{"compound": "AuTeI", "space_group": "P21/c", "method": "r2SCAN+rVV10", "conduction-band density of states effective mass [m_0]": 0.69, "lightest principal electron mass [m_0]": 0.30, "electron effective mass in the heaviest direction [m_0]": 1.74, "energy separation to the next conduction band at the CBM [eV]": 0.39, "DOS effective mass md* for holes [m_0]": 4.68, "smallest principal effective mass of holes [m_0]": 0.64}
{"compound": "BiSbI4Cl2", "space_group": "C2/m", "method": "r2SCAN+D4", "conduction-band density of states effective mass [m_0]": 1.35, "minimum energy separation to the next conduction band for states near the CBM [eV]": 1.18, "lightest principal electron mass [m_0]": 0.13, "electron effective mass in the heaviest direction [m_0]": 14.91, "energy separation to the next conduction band at the CBM [eV]": 1.28, "DOS effective mass md* for holes [m_0]": 2.13}
{"compound": "ZnNaAs", "space_group": "Pnma", "method": "r2SCAN+rVV10", "conduction-band density of states effective mass [m_0]": 0.08, "lightest principal electron mass [m_0]": 0.07, "electron effective mass in the heaviest direction [m_0]": 0.11, "energy separation to the next conduction band at the CBM [eV]": 0.24, "DOS effective mass md* for holes [m_0]": 1.32, "smallest principal effective mass of holes [m_0]": 0.62}
{"compound": "MgCaGe", "space_group": "Pnma", "method": "r2SCAN+rVV10", "conduction-band density of states effective mass [m_0]": 1.26, "lightest principal electron mass [m_0]": 0.36, "electron effective mass in the heaviest direction [m_0]": 1.53, "energy separation to the next conduction band at the CBM [eV]": 0.00, "DOS effective mass md* for holes [m_0]": 0.39, "smallest principal effective mass of holes [m_0]": 0.14}
{"compound": "GaCsTe2", "space_group": "I-4m2", "method": "r2SCAN+rVV10", "conduction-band density of states effective mass [m_0]": 0.19, "lightest principal electron mass [m_0]": 0.19, "electron effective mass in the heaviest direction [m_0]": 0.23, "energy separation to the next conduction band at the CBM [eV]": 1.30, "DOS effective mass md* for holes [m_0]": 4.77, "smallest principal effective mass of holes [m_0]": 0.60}
{"compound": "Y2GeI2", "space_group": "R-3m", "method": "r2SCAN+rVV10", "conduction-band density of states effective mass [m_0]": 1.93, "lightest principal electron mass [m_0]": 0.26, "electron effective mass in the heaviest direction [m_0]": 10.71, "energy separation to the next conduction band at the CBM [eV]": 2.44, "DOS effective mass md* for holes [m_0]": 1.96, "smallest principal effective mass of holes [m_0]": 0.64}
{"compound": "Al2CuSbSe2", "space_group": "Cmc2_1", "method": "r2SCAN", "conduction-band density of states effective mass [m_0]": 0.19, "lightest principal electron mass [m_0]": 0.16, "electron effective mass in the heaviest direction [m_0]": 0.29, "energy separation to the next conduction band at the CBM [eV]": 0.24, "DOS effective mass md* for holes [m_0]": 0.64, "smallest principal effective mass of holes [m_0]": 0.16}
{"compound": "SnMn2SeS3", "space_group": "Amm2", "method": "r2SCAN+rVV10", "conduction-band density of states effective mass [m_0]": 0.46, "lightest principal electron mass [m_0]": 0.37, "electron effective mass in the heaviest direction [m_0]": 0.51, "energy separation to the next conduction band at the CBM [eV]": 1.97, "DOS effective mass md* for holes [m_0]": 1.00, "smallest principal effective mass of holes [m_0]": 0.30}
{"compound": "BiIrZr", "space_group": "F-43m", "method": "r2SCAN+rVV10", "conduction-band density of states effective mass [m_0]": 0.11, "lightest principal electron mass [m_0]": 0.12, "electron effective mass in the heaviest direction [m_0]": 0.12, "energy separation to the next conduction band at the CBM [eV]": 2.50, "DOS effective mass md* for holes [m_0]": 1.77, "smallest principal effective mass of holes [m_0]": 0.55}
{"compound": "Mn2SeS", "space_group": "P4/nmm", "method": "r2SCAN", "conduction-band density of states effective mass [m_0]": 3.09, "lightest principal electron mass [m_0]": 1.43, "electron effective mass in the heaviest direction [m_0]": 1.70, "energy separation to the next conduction band at the CBM [eV]": 0.30, "DOS effective mass md* for holes [m_0]": 0.53, "smallest principal effective mass of holes [m_0]": 0.27}
{"compound": "Ga5Sc3O12", "space_group": "Ia-3d", "method": "r2SCAN", "conduction-band density of states effective mass [m_0]": 0.77, "lightest principal electron mass [m_0]": 0.89, "electron effective mass in the heaviest direction [m_0]": 0.89, "energy separation to the next conduction band at the CBM [eV]": 0.23, "DOS effective mass md* for holes [m_0]": 8.24, "smallest principal effective mass of holes [m_0]": 4.74}
{"compound": "HfFeTe", "space_group": "F-43m", "method": "r2SCAN+rVV10", "conduction-band density of states effective mass [m_0]": 3.69, "lightest principal electron mass [m_0]": 0.74, "electron effective mass in the heaviest direction [m_0]": 0.74, "energy separation to the next conduction band at the CBM [eV]": 1.07, "DOS effective mass md* for holes [m_0]": 4.29, "smallest principal effective mass of holes [m_0]": 1.10}
{"compound": "Y4N2S3", "space_group": "P-3m1", "method": "r2SCAN+rVV10", "conduction-band density of states effective mass [m_0]": 1.60, "lightest principal electron mass [m_0]": 0.52, "electron effective mass in the heaviest direction [m_0]": 0.68, "energy separation to the next conduction band at the CBM [eV]": 0.74, "DOS effective mass md* for holes [m_0]": 3.60, "smallest principal effective mass of holes [m_0]": 1.22}
{"compound": "Sc2Sr3O5I2", "space_group": "Cmmm", "method": "r2SCAN+rVV10", "conduction-band density of states effective mass [m_0]": 1.41, "lightest principal electron mass [m_0]": 0.57, "energy separation to the next conduction band at the CBM [eV]": 0.25, "DOS effective mass md* for holes [m_0]": 6.09, "smallest principal effective mass of holes [m_0]": 0.53, "energy separation to the next band at the valence band maximum [eV]": 0.02}
{"compound": "ArAs2", "space_group": "P6_3/mmc", "method": "r2SCAN+D4", "conduction-band density of states effective mass [m_0]": 2.10, "minimum energy separation to the next conduction band for states near the CBM [eV]": 0.00, "lightest principal electron mass [m_0]": 0.23, "electron effective mass in the heaviest direction [m_0]": 4.47, "energy separation to the next conduction band at the CBM [eV]": 0.08, "DOS effective mass md* for holes [m_0]": 2.03}
{"compound": "Ti2PbSrO6", "space_group": "I4mm", "method": "r2SCAN", "conduction-band density of states effective mass [m_0]": 1.684, "lightest principal electron mass [m_0]": 0.517, "electron effective mass in the heaviest direction [m_0]": 27.725, "energy separation to the next conduction band at the CBM [eV]": 0.68, "DOS effective mass md* for holes [m_0]": 2.345, "smallest principal effective mass of holes [m_0]": 0.743}